Simulation summary

At the DFT-r2SCAN level, rhombohedral GaNi$_2$Co$_2$ (R$\bar{3}$m) shows a V$_{zz}$(Co) of -0.56 ×10²¹ V/m², an EFG asymmetry parameter η at the Co site of 0.00, an absolute value of the nuclear quadrupole coupling constant of cobalt of 5.64 MHz, a highest ν$_{NQR}$(Co) of 1.21 MHz, a V$_{zz}$(Ni) of -2.33 ×10²¹ V/m² and an EFG asymmetry parameter η at the Ni site of 0.00.
According to DFT-r2SCAN, tetragonal FeMo$_2$B$_2$ (P4/mbm) has a V$_{zz}$(Mo) of -1.31 ×10²¹ V/m², an EFG asymmetry parameter η at the Mo site of 0.89, an absolute value of the nuclear quadrupole coupling constant of molybdenum of 0.698 MHz, a highest ν$_{NQR}$(Mo) of 0.188 MHz, a V$_{zz}$(Fe) of -0.42 ×10²¹ V/m² and an EFG asymmetry parameter η at the Fe site of 0.00.
According to DFT-r2SCAN, orthorhombic ZnRhCa$_3$ (Pmmn) has a V$_{zz}$(Rh) of 4.77 ×10²¹ V/m², an EFG asymmetry parameter η at the Rh site of 0.44, a V$_{zz}$(Zn) of -4.72 ×10²¹ V/m², an EFG asymmetry parameter η at the Zn site of 0.29, an absolute value of the nuclear quadrupole coupling constant of zinc of 13.9 MHz and a highest ν$_{NQR}$(Zn) of 4.11 MHz.
According to DFT-r2SCAN, orthorhombic Al$_2$Zn$_{10}$La (Fmmm) has a V$_{zz}$(La) of 2.30 ×10²¹ V/m², an EFG asymmetry parameter η at the La site of 0.82, an absolute value of the nuclear quadrupole coupling constant of lanthanum of 11.4 MHz, a highest ν$_{NQR}$(La) of 2.28 MHz, a V$_{zz}$(Al) of 0.78 ×10²¹ V/m² and an EFG asymmetry parameter η at the Al site of 0.91.
According to DFT-r2SCAN, tetragonal InPt$_2$GdSi (P4/nmm) has a V$_{zz}$(Gd) of 10.3 ×10²¹ V/m², an EFG asymmetry parameter η at the Gd site of 0.01, an absolute value of the nuclear quadrupole coupling constant of gadolinium of 318 MHz, a highest ν$_{NQR}$(Gd) of 159 MHz, a V$_{zz}$(In) of -5.27 ×10²¹ V/m² and an EFG asymmetry parameter η at the In site of 0.05.
At the DFT-r2SCAN level, orthorhombic Rh$_2$Hf$_3$Si$_3$ (Cmcm) shows a V$_{zz}$(Rh) of -2.16 ×10²¹ V/m² and an EFG asymmetry parameter η at the Rh site of 0.72.
According to DFT-r2SCAN, Y3BeCrS7 (P63) has a V$_{zz}$(Y) of -4.20 ×10²¹ V/m², an EFG asymmetry parameter η at the Y site of 0.59, a V$_{zz}$(Be) of 0.105 ×10²¹ V/m², an EFG asymmetry parameter η at the Be site of 0.00, an absolute value of the nuclear quadrupole coupling constant of beryllium of 0.134 MHz and a highest ν$_{NQR}$(Be) of 0.067 MHz.
According to r2SCAN+U, rhombohedral Co$_2$SrBa$_2$O$_6$ (R$\bar{3}$m) has a V$_{zz}$(Ba) of 3.07 ×10²¹ V/m², an EFG asymmetry parameter η at the Ba site of 0.01, an absolute value of the nuclear quadrupole coupling constant of barium of 17.5 MHz, a highest ν$_{NQR}$(Ba) of 8.75 MHz, a V$_{zz}$(Sr) of -12.2 ×10²¹ V/m² and an EFG asymmetry parameter η at the Sr site of 0.00.
At the DFT-r2SCAN level, Hf2CrB2 (P4/mbm) shows a V$_{zz}$(Hf) of -12.3 ×10²¹ V/m², an EFG asymmetry parameter η at the Hf site of 0.94, an absolute value of the nuclear quadrupole coupling constant of hafnium of 1005 MHz, a highest ν$_{NQR}$(Hf) of 195 MHz, a V$_{zz}$(Cr) of 4.69 ×10²¹ V/m² and an EFG asymmetry parameter η at the Cr site of 0.00.
According to DFT-r2SCAN, Na2Rh2GeS6 (C2/m) has a V$_{zz}$(Ge) of 4.64 ×10²¹ V/m², an EFG asymmetry parameter η at the Ge site of 0.68, an absolute value of the nuclear quadrupole coupling constant of germanium of 22.0 MHz and a highest ν$_{NQR}$(Ge) of 3.52 MHz.
At the DFT-r2SCAN level, orthorhombic Al$_6$Pd$_5$Mg (Cmmm) shows a V$_{zz}$(Mg) of -0.18 ×10²¹ V/m², an EFG asymmetry parameter η at the Mg site of 0.12, an absolute value of the nuclear quadrupole coupling constant of magnesium of 0.850 MHz and a highest ν$_{NQR}$(Mg) of 0.254 MHz.
According to DFT-r2SCAN, tetragonal Ni$_2$VMg (P4/mmm) has a V$_{zz}$(Mg) of -1.32 ×10²¹ V/m², an EFG asymmetry parameter η at the Mg site of 0.00, an absolute value of the nuclear quadrupole coupling constant of magnesium of 6.35 MHz, a highest ν$_{NQR}$(Mg) of 1.90 MHz, a V$_{zz}$(V) of 1.37 ×10²¹ V/m² and an EFG asymmetry parameter η at the V site of 0.00.
According to DFT-r2SCAN, hexagonal AlCuZr (P$\bar{6}$2m) has a V$_{zz}$(Zr) of -8.49 ×10²¹ V/m², an EFG asymmetry parameter η at the Zr site of 0.61, an absolute value of the nuclear quadrupole coupling constant of zirconium of 36.1 MHz, a highest ν$_{NQR}$(Zr) of 10.2 MHz, a V$_{zz}$(Al) of -0.94 ×10²¹ V/m² and an EFG asymmetry parameter η at the Al site of 0.34.
At the DFT-r2SCAN level, monoclinic V$_2$MnAg$_2$Se$_6$ (C2/m) shows a V$_{zz}$(V) of -0.57 ×10²¹ V/m², an EFG asymmetry parameter η at the V site of 0.38, an absolute value of the nuclear quadrupole coupling constant of vanadium of 0.717 MHz and a highest ν$_{NQR}$(V) of 0.151 MHz.
According to DFT-r2SCAN, tetragonal Zn$_5$Ca$_2$Si$_3$ (P$\bar{4}$m2) has a V$_{zz}$(Ca) of 0.82 ×10²¹ V/m², an EFG asymmetry parameter η at the Ca site of 0.02, an absolute value of the nuclear quadrupole coupling constant of calcium of 0.811 MHz and a highest ν$_{NQR}$(Ca) of 0.174 MHz.
At the r2SCAN+U level, rhombohedral IrCu$_2$K$_2$O$_6$ (R$\bar{3}$m) shows a V$_{zz}$(K) of -0.04 ×10²¹ V/m², a V$_{zz}$(Cu) of 3.93 ×10²¹ V/m², an EFG asymmetry parameter η at the Cu site of 0.00, an absolute value of the nuclear quadrupole coupling constant of copper of 20.9 MHz, a highest ν$_{NQR}$(Cu) of 10.4 MHz and a V$_{zz}$(O) of 7.41 ×10²¹ V/m².
At the DFT-r2SCAN level, orthorhombic AuAgF$_7$ (Pnma) shows a V$_{zz}$(Ag) of 16.1 ×10²¹ V/m² and an EFG asymmetry parameter η at the Ag site of 0.23.
According to DFT-r2SCAN, monoclinic ZnAg$_2$Sr$_2$ (C2/m) has a V$_{zz}$(Zn) of 2.11 ×10²¹ V/m², an EFG asymmetry parameter η at the Zn site of 0.30, an absolute value of the nuclear quadrupole coupling constant of zinc of 6.21 MHz and a highest ν$_{NQR}$(Zn) of 1.83 MHz.
According to r2SCAN+rVV10, monoclinic C$_{17}$H$_{18}$N$_2$O (P2$_1$) has a V$_{zz}$(O) of -14.9 ×10²¹ V/m², an EFG asymmetry parameter η at the O site of 0.25, an absolute value of the nuclear quadrupole coupling constant of oxygen of 9.22 MHz and a highest ν$_{NQR}$(O) of 2.73 MHz.
At the DFT-r2SCAN level, monoclinic LaCaSr$_2$O$_4$ (P2/m) shows a V$_{zz}$(Ca) of 0.62 ×10²¹ V/m², an EFG asymmetry parameter η at the Ca site of 0.50, an absolute value of the nuclear quadrupole coupling constant of calcium of 0.612 MHz, a highest ν$_{NQR}$(Ca) of 0.128 MHz, a V$_{zz}$(La) of -6.52 ×10²¹ V/m² and an EFG asymmetry parameter η at the La site of 0.61.
According to DFT-r2SCAN, triclinic PtNi$_3$Fe (P$\bar{1}$) has a V$_{zz}$(Fe) of -0.99 ×10²¹ V/m².
At the r2SCAN+rVV10 level, trigonal CrTeS (P3m1) shows a V$_{zz}$(S) of -2.45 ×10²¹ V/m², an EFG asymmetry parameter η at the S site of 0.00, an absolute value of the nuclear quadrupole coupling constant of sulfur of 4.11 MHz and a highest ν$_{NQR}$(S) of 2.06 MHz.
According to DFT-r2SCAN, orthorhombic TmAsSe (Pnma) has a V$_{zz}$(As) of -31.9 ×10²¹ V/m², an EFG asymmetry parameter η at the As site of 0.18, an absolute value of the nuclear quadrupole coupling constant of arsenic of 240 MHz, a highest ν$_{NQR}$(As) of 120 MHz, a V$_{zz}$(Se) of -3.95 ×10²¹ V/m² and an EFG asymmetry parameter η at the Se site of 0.26.
At the r2SCAN+U+rVV10 level, triclinic CrSbO$_2$F$_6$ (P$\bar{1}$) shows a V$_{zz}$(Cr) of -7.34 ×10²¹ V/m², an EFG asymmetry parameter η at the Cr site of 0.07, an absolute value of the nuclear quadrupole coupling constant of chromium of 26.6 MHz, a highest ν$_{NQR}$(Cr) of 13.3 MHz, a V$_{zz}$(Sb) of 6.31 ×10²¹ V/m² and an EFG asymmetry parameter η at the Sb site of 0.94.
At the DFT-r2SCAN level, rhombohedral Ir$_3$Hf$_2$Si (R$\bar{3}$m) shows a V$_{zz}$(Hf) of 1.25 ×10²¹ V/m², an EFG asymmetry parameter η at the Hf site of 0.00, an absolute value of the nuclear quadrupole coupling constant of hafnium of 101 MHz, a highest ν$_{NQR}$(Hf) of 21.7 MHz, a V$_{zz}$(Si) of -2.36 ×10²¹ V/m² and an EFG asymmetry parameter η at the Si site of 0.00.
According to DFT-r2SCAN, Sc2AgAu (P4/mmm) has a V$_{zz}$(Sc) of -0.02 ×10²¹ V/m², a V$_{zz}$(Ag) of 1.80 ×10²¹ V/m² and an EFG asymmetry parameter η at the Ag site of 0.00.
According to DFT-r2SCAN, trigonal AlMoGe (P3$_2$12) has a V$_{zz}$(Mo) of -5.18 ×10²¹ V/m², an EFG asymmetry parameter η at the Mo site of 0.09, an absolute value of the nuclear quadrupole coupling constant of molybdenum of 2.75 MHz, a highest ν$_{NQR}$(Mo) of 0.825 MHz, a V$_{zz}$(Al) of -2.35 ×10²¹ V/m² and an EFG asymmetry parameter η at the Al site of 0.25.
At the r2SCAN+rVV10 level, cubic EuK$_6$Br$_8$ (Fm$\bar{3}$m) shows a V$_{zz}$(K) of 0.45 ×10²¹ V/m², an EFG asymmetry parameter η at the K site of 0.63, an absolute value of the nuclear quadrupole coupling constant of potassium of 0.657 MHz, a highest ν$_{NQR}$(K) of 0.349 MHz and a V$_{zz}$(Eu) of 0.00 ×10²¹ V/m².
According to DFT-r2SCAN, rhombohedral Zn$_2$CuBa (R3m) has a V$_{zz}$(Ba) of -15.8 ×10²¹ V/m², an EFG asymmetry parameter η at the Ba site of 0.00, an absolute value of the nuclear quadrupole coupling constant of barium of 90.2 MHz, a highest ν$_{NQR}$(Ba) of 45.1 MHz, a V$_{zz}$(Cu) of 5.93 ×10²¹ V/m² and an EFG asymmetry parameter η at the Cu site of 0.00.
According to r2SCAN+rVV10, monoclinic AgTe$_5$ (Cm) has a V$_{zz}$(Ag) of 13.9 ×10²¹ V/m² and an EFG asymmetry parameter η at the Ag site of 0.79.
According to r2SCAN+rVV10, monoclinic ordered CoTe$_{1.5}$Se$_{0.5}$ (C2/m) has a V$_{zz}$(Se) of 3.12 ×10²¹ V/m² and an EFG asymmetry parameter η at the Se site of 0.51.
According to DFT-r2SCAN, AgPS (Pnma) has a V$_{zz}$(Ag) of -7.42 ×10²¹ V/m², an EFG asymmetry parameter η at the Ag site of 0.10, a V$_{zz}$(P) of -7.36 ×10²¹ V/m², an EFG asymmetry parameter η at the P site of 0.25, a V$_{zz}$(S) of 17.7 ×10²¹ V/m² and an EFG asymmetry parameter η at the S site of 0.34.